Simulation summary

With r²SCAN+U, we obtain for rhombohedral SrCrSn(PO4)3 (space group R-3) an EFG Vzz (Cr) of -0.30 ×10²¹ V/m², a η of the EFG at Cr of 0.00, a magnitude of the Cr quadrupole coupling constant of 1.09 MHz, a frequency of the uppermost Cr NQR line of 0.544 MHz, an EFG Vzz (Sn) of -1.27 ×10²¹ V/m² and a η of the EFG at Sn of 0.00.
With r2SCAN, we obtain for cubic NaZn13 (space group Fm-3c) an EFG Vzz (Na) of 0.00 ×10²¹ V/m².
With r2SCAN, we obtain for monoclinic ZrTi2Pd4P4 (space group Pm) an EFG Vzz (Zr) of 4.09 ×10²¹ V/m², a η of the EFG at Zr of 0.78, a magnitude of the Zr quadrupole coupling constant of 17.4 MHz and a frequency of the uppermost Zr NQR line of 4.78 MHz.
Calculations on NaLiPbO3 (space group C2/m) with r2SCAN yield an EFG Vzz (Na) of -0.21 ×10²¹ V/m², a η of the EFG at Na of 0.87, a magnitude of the Na quadrupole coupling constant of 0.528 MHz, a frequency of the uppermost Na NQR line of 0.296 MHz, an EFG Vzz (Pb) of 7.30 ×10²¹ V/m² and a η of the EFG at Pb of 0.35.